Computed values

r²SCAN+rVV10 run on rhombohedral AuIrTe2 [R-3m, no. 166] finished: hole mass (in the ab plane) = 1.1 m_e, hole mass (along c) = 0.58 m_e
r2SCAN meta-GGA run on tetragonal ordered Hf2Sn0.5Si0.5 [P4/mcc, no. 124] finished: resistivity times mean free path along worst axis = 34.4 ×10⁻¹⁶ Ω m²
r2SCAN meta-GGA run on triclinic Sr3P4O13 [P-1, no. 2] finished: energy above hull = 0.0 meV/atom, cohesive energy = 5.69 eV/atom, density = 3.66 g/cm³
r²SCAN with spin–orbit coupling run on YCuS2 [P212121], holes (remark: The undoped crystal's own electrons and holes change the coefficient by 10 μV/K or more up to 10¹⁸ per cm³ at 900 K, and the second set's often at heavier doping and lower temperature too. Those values hang on the gap, and on giving electrons and holes the same relaxation time. r2SCAN usually makes a gap too narrow. HSE06 gives these bands a gap of 2.10 eV) finished: Seebeck coefficient at 900 K (doping 1e+18 per cm³) = 754 μV/K, Seebeck coefficient at 900 K (doping 1e+19 per cm³) = 569 μV/K, Seebeck coefficient at 900 K (doping 1e+20 per cm³) = 372 μV/K, Seebeck coefficient at 900 K (doping 1e+21 per cm³) = 182 μV/K
DFT (PBEsol) run on monoclinic HfNb5C4 [C2/m, no. 12], (100)-oriented surface, 19.9 Å film finished: density of states within about 0.2 eV of the Fermi level = 0.529 states/eV per atom
r²SCAN with HSE06 band edges run on rhombohedral BaMg(CO3)2 [R-3, no. 148], Mg-on-Ba antisite defect (Mg_Ba) (remark: further charges may be stable) finished: transition level above valence band (+1/0) = 1.42 eV, transition level below conduction band (+1/0) = 4.84 eV
HSE06 hybrid DFT run on monoclinic PrTbYb2S6 [P21/m, no. 11] (remark: 4f moments left out) finished: sizes of the largest moments within atomic spheres (Yb) = 0.97 μB
r²SCAN+U+rVV10 run on NH4Ti(C2O4)2·2H2O [P6422] finished: shear modulus = 12.8 GPa, Young's modulus = 35.3 GPa, Poisson ratio = 0.38, density = 1.86 g/cm³, hydrostatic bulk modulus = 48.4 GPa, universal anisotropy index = 0.29
r2SCAN meta-GGA run on orthorhombic Ba2AuZn5 [Cmcm, no. 63] finished: states at the Fermi level per eV per atom of its element (Ba 5d) = 0.93, states at the Fermi level per eV per atom of its element (Au 5d) = 0.037, states at the Fermi level per eV per atom of its element (Zn 3d) = 0.005
r²SCAN+rVV10 run on monoclinic Ba2LaTe3 [C2/m, no. 12] finished: states at the Fermi level per eV per atom of its element (Ba 5d) = 0.49, states at the Fermi level per eV per atom of its element (La 5d) = 0.94, states at the Fermi level per eV per atom of its element (La 4f) = 0.16, states at the Fermi level per eV per atom of its element (Te 5s) = 0.002, states at the Fermi level per eV per atom of its element (Te 5p) = 0.046
r2SCAN meta-GGA run on orthorhombic Li2CaNb2O7 [Imm2, no. 44] finished: electron mass (along c) = 0.48 m_e, electron mass (along a) = 0.77 m_e
HSE06 with spin–orbit coupling run on AgRhS2 [R-3m] finished: undoped conductivity over relaxation time (900 K) = 0.0012 ×10¹⁸ per Ω m s
r2SCAN meta-GGA run on V2MoSn [P4/mmm] finished: quadrupole coupling size (Mo) = 5.59 MHz, highest NQR line (Mo) = 1.68 MHz, field gradient Vzz (Sn) = -10.2 ×10²¹ V/m², field gradient's asymmetry (Sn) = 0.00
DD-r²SCANH with spin-orbit coupling run on hexagonal AgCl [P63/mmc, no. 194] finished: excess of the least direct gap over the band gap by DD-r2SCANH = 0.00 eV
strained cells' levels (r²SCAN, without spin-orbit coupling) run on HgAlSbTe [R3m] finished: electrons' deformation potential = 5.3 eV
r2SCAN meta-GGA run on monoclinic ordered Zr0.5Ti0.5IrSb [Pm, no. 6] finished: formation energy = -1.01 eV/atom
r2SCAN meta-GGA run on monoclinic BaGaH4I [C2/m, no. 12] finished: electrons per atom (filled shells, H 1s) = 1.2, band centre from the valence band top (filled shells, H 1s) = -2.49 eV, electrons per atom (filled shells, I 5p) = 5.7, band centre from the valence band top (filled shells, I 5p) = -0.82 eV
r²SCAN+rVV10 run on Rb8Rh3O8 [C2/m] finished: states at the Fermi level per eV per atom of its element (Rh 4d) = 1.94, states at the Fermi level per eV per atom of its element (O 2p) = 0.65
HSE06 hybrid DFT run on orthorhombic Cs4ZnBi2 [C2221, no. 20] finished: calculated least direct gap = 1.33 eV, calculated band gap with spin-orbit coupling = 0.66 eV, calculated least direct gap with spin-orbit coupling = 0.89 eV
r²SCAN+rVV10 run on tetragonal Ba2RhPd3Bi4 [P-4m2, no. 115] finished: unscreened plasma energy of free electrons = 4.04 eV, least unscreened plasma energy over polarisations = 1.38 eV, lowest plasmon = 10.64 eV, plasmonic quality −ε1/ε2 at 633 nm = 0.33, sunlight absorbed by an opaque piece = 44 %, daylight through a 10 nm film = 47 %
phonons alone in r²SCAN, at 300 K run on trigonal Zr4ON [P-3m1, no. 164] finished: mean free path of electrons at 300 K in r2SCAN = 4.2 nm
DFT-LDA run on ScZrRuCo [F-43m], on the lattice of ScZrRuIr finished: lowest optical phonon at the zone centre (negative if imaginary) = 157.2 cm⁻¹
PBEsol+SOC run on hexagonal NiB [P63/mmc, no. 194] finished: density of states within about 0.2 eV of the Fermi level = 0.586 states/eV per atom
revTPSS run on monoclinic ordered In0.125Ga0.375Al0.5As [C2, no. 5] finished: electron effective mass = 0.09 m_e